* C2CdN2Se2 (#14): r²SCAN+D3(BJ)-ATM cell volume (Z = 2) 284.0 Å³, volume per atom 20.28 Å³
* Ti3FeNi12 (#187): DFT (r2SCAN) unit cell volume (16 atoms) 180.2 Å³, volume per atom 11.26 Å³
* Ti3VIn2 (P-3m1): DFT (r2SCAN) unit cell volume (6 atoms) 107.9 Å³
* C17H11N3O3 (P21): r²SCAN+rVV10 unit cell volume 629.0 Å³, number of formula units Z 2
* ordered Hf0.5Zr0.5O2 (#59): MACE-MPA-0 (machine-learned potential) cell volume (12 atoms) 138.3 Å³
* TiZnIn (#194): r²SCAN+D3(BJ)-ATM volume of the conventional unit cell 103.7 Å³, number of formula units Z 2
* rocksalt cadmium(II) selenide: DFT-PBEsol volume of the conventional unit cell 179.4 Å³, number of formula units Z 4
* double perovskite dicesium sodium yttrium hexachloride: DFT (r2SCAN) cell volume 1237 Å³, number of formula units Z 4
* cubic Laves phase CaAl2: PET-OMat-S (machine-learned potential) unit cell volume 515.3 Å³, number of formula units Z 8, volume per atom 21.47 Å³
* TbRu2CP (Cmcm): SevenNet-0 (machine-learned potential) volume of the conventional unit cell 297.6 Å³, number of formula units Z 4
* La3Ni (#62): MACE-MPA-0 (a learned potential that was trained on PBE), at its own relaxed structure and not DFT's cell volume V (Z = 4) 478.1 Å³
* rock-salt CaO (Fm-3m): DFT (r2SCAN) volume of the conventional unit cell 110.2 Å³, number of atoms in the cell 8